Computed values

Formula & Space group & Functional & Remark & Result \\
\hline
Li2In2GeSe6 & Cc & r2SCAN+rVV10 and r2SCAN & signs depend on the cell's orientation & piezoelectric constant e31 0.05 C/m²; piezoelectric constant e32 0.07 C/m²; piezoelectric constant e33 -0.22 C/m²; piezoelectric constant e35 -0.02 C/m² \\
nowackiite (Cu6Zn3As4S12) & - & r2SCAN & signs depend on the cell's orientation & piezoelectric constant e11 -0.03 C/m²; piezoelectric constant e14 0.00 C/m²; piezoelectric constant e15 -0.05 C/m²; piezoelectric constant e22 -0.06 C/m²; piezoelectric constant e31 -0.12 C/m²; piezoelectric constant e33 0.00 C/m² \\
AgGaGeO4 & No. 82 & r2SCAN & signs depend on the cell's orientation & piezoelectric constant e14 -0.19 C/m²; piezoelectric constant e15 -0.17 C/m²; piezoelectric constant e31 -0.25 C/m²; piezoelectric constant e36 -0.39 C/m² \\
BiTa3(PO4)6 & No. 146 & r2SCAN & signs depend on the cell's orientation & piezoelectric constant e11 -0.03 C/m²; piezoelectric constant e14 -0.04 C/m²; piezoelectric constant e15 0.05 C/m²; piezoelectric constant e22 0.11 C/m²; piezoelectric constant e31 0.20 C/m²; piezoelectric constant e33 0.05 C/m² \\
YCrO4 (yttrium chromium oxide) & No. 98 & r2SCAN+U and HSE06 & signs depend on the cell's orientation & piezoelectric constant e14 -0.14 C/m² \\
AuAsTe & No. 29 & r2SCAN+rVV10 and r2SCAN & signs depend on the cell's orientation & piezoelectric constant e15 0.02 C/m²; piezoelectric constant e24 0.20 C/m²; piezoelectric constant e31 -0.04 C/m²; piezoelectric constant e32 0.05 C/m²; piezoelectric constant e33 0.16 C/m² \\
CuBC4N4 & No. 215 & r2SCAN & signs depend on the cell's orientation & piezoelectric constant e14 -0.11 C/m² \\
Mg3HgSe4 (magnesium mercury selenide) & No. 31 & r2SCAN+rVV10 and r2SCAN & signs depend on the cell's orientation & piezoelectric constant e15 -0.19 C/m²; piezoelectric constant e24 -0.19 C/m²; piezoelectric constant e31 -0.21 C/m²; piezoelectric constant e32 -0.21 C/m²; piezoelectric constant e33 0.37 C/m² \\
Al5O3N3 & No. 25 & r2SCAN & signs depend on the cell's orientation & piezoelectric constant e15 0.29 C/m²; piezoelectric constant e24 -0.59 C/m²; piezoelectric constant e31 0.50 C/m²; piezoelectric constant e32 -0.56 C/m²; piezoelectric constant e33 -0.09 C/m² \\
NiAlCrO4 & P4122 & r2SCAN+U and HSE06 & signs depend on the cell's orientation & piezoelectric constant e14 0.02 C/m² \\
FeTa3(PO4)6 & R3 & r2SCAN+U and HSE06 & signs depend on the cell's orientation & piezoelectric constant e11 0.00 C/m²; piezoelectric constant e14 0.05 C/m²; piezoelectric constant e15 0.04 C/m²; piezoelectric constant e22 0.05 C/m²; piezoelectric constant e31 0.06 C/m²; piezoelectric constant e33 -0.04 C/m² \\
MgAl2Te2Se2 & P1 & r2SCAN+rVV10 and r2SCAN & signs depend on the cell's orientation & piezoelectric constant e21 -0.01 C/m²; piezoelectric constant e22 0.04 C/m²; piezoelectric constant e23 0.01 C/m²; piezoelectric constant e24 0.01 C/m²; piezoelectric constant e25 -0.13 C/m²; piezoelectric constant e26 0.01 C/m² \\
Mg2CdZn2Se5 (magnesium cadmium zinc selenide) & No. 44 & r2SCAN+rVV10 and r2SCAN & signs depend on the cell's orientation & piezoelectric constant e15 -0.18 C/m²; piezoelectric constant e24 0.19 C/m²; piezoelectric constant e31 -0.14 C/m²; piezoelectric constant e32 0.16 C/m²; piezoelectric constant e33 0.00 C/m² \\
half-Heusler ZrIrAs & F-43m & r2SCAN & signs depend on the cell's orientation & piezoelectric constant e14 0.28 C/m² \\
PtF4 & Fdd2 & r2SCAN & signs depend on the cell's orientation & piezoelectric constant e15 -0.09 C/m²; piezoelectric constant e24 -0.08 C/m²; piezoelectric constant e31 -0.36 C/m²; piezoelectric constant e32 -0.37 C/m²; piezoelectric constant e33 -0.30 C/m² \\
AgBi5S8 (silver bismuth sulfide) & No. 216 & r2SCAN+rVV10 and r2SCAN & signs depend on the cell's orientation & piezoelectric constant e14 0.09 C/m² \\